In3GaTeSe3 (Pm) / rev-vdW-DF2 / unit cell volume: 241.7 Å³ / number of atoms in the cell: 8
NaAg3Al2 (P6/mmm, No. 191) / r2SCAN meta-GGA / unit cell volume (6 atoms): 116.9 Å³
anti-Ruddlesden–Popper Ca4As2O (I4/mmm) / PET-MAD-S 1.6 (machine-learned potential) / unit cell volume: 315.9 Å³ / number of formula units Z: 2
rock salt InP (Fm-3m, No. 225) / r2SCAN meta-GGA / unit cell volume (Z = 4): 165.8 Å³